Calculated properties

optB86b-vdW predicts that CaLiLuIn (space group F-43m) has a unit cell volume of 407.4 Å³, a number of atoms in the cell of 16 and a volume per atom of 25.46 Å³.

PBEsol gives Nb₅S₂ (space group I4/mmm) a unit cell volume (14 atoms) of 231.6 Å³.